{"formula": "Cr2ReO6", "sg": "P42/mnm", "xc": "r²SCAN+rVV10", "magnetic moment per formula unit [μB]": 7.00}
{"formula": "Mn1 O4 Ti1", "sg": "No. 13", "xc": "DFT-LDA", "remark": "not the ground state", "magnetic moment per formula unit [μB]": 3.0}
{"formula": "Al8 Co1 Fe4 Ni1 Pd2", "sg": "No. 156", "xc": "r²SCAN+rVV10", "remark": "the magnetic order is undecided", "magnetic moment per formula unit [μB]": 10.07}
{"formula": "CH2O2F2·HF", "sg": "No. 2", "xc": "r²SCAN0", "magnetic moment per formula unit [μB]": 0.00}
{"formula": "diindium selenide (In2Se)", "sg": "No. 164", "xc": "r²SCAN+rVV10", "magnetic moment per formula unit [μB]": 0.00}
{"formula": "Co2 F2 Mg1 O8 P2", "sg": "No. 2", "xc": "r²SCAN+U", "magnetic moment per formula unit [μB]": 0.00}
{"formula": "BaGaBi2", "sg": "I4/mmm", "xc": "r2SCAN meta-GGA", "magnetic moment per formula unit [μB]": 0.00}
{"formula": "Cu2 Sc1 Te4 Y1", "sg": "No. 10", "xc": "HSE06 hybrid DFT", "magnetic moment per formula unit [μB]": 0.00}
{"formula": "Ba8 Mo1 N8 O16 Ta7", "sg": "No. 99", "xc": "r2SCAN meta-GGA", "magnetic moment per formula unit [μB]": 0.00}
{"formula": "Ba1 H5 Ir1 Sr1", "sg": "No. 44", "xc": "r2SCAN meta-GGA", "magnetic moment per formula unit [μB]": 0.00}
{"formula": "Y6In3O", "sg": "Cmc21", "xc": "r2SCAN meta-GGA", "magnetic moment per formula unit [μB]": 0.00}
{"formula": "potassium hexafluorotitanate(IV) (K2TiF6)", "sg": "No. 225", "xc": "PBE0", "magnetic moment per formula unit [μB]": 0.00}
{"formula": "Ge1 Hf2 Os4 Sn1", "sg": "No. 166", "xc": "r2SCAN meta-GGA", "magnetic moment per formula unit [μB]": 0.00}
{"formula": "α-Rh2As", "xc": "r2SCAN meta-GGA", "magnetic moment per formula unit [μB]": 0.00}
{"formula": "In1 Mn4 Ni1 Se8", "sg": "No. 216", "xc": "vdW-DF2", "remark": "doubtful; another spin order may be lower", "magnetic moment per formula unit [μB]": 14.78}
{"formula": "Ag1 Cu1 La2", "sg": "No. 38", "xc": "r2SCAN meta-GGA", "magnetic moment per formula unit [μB]": 0.34}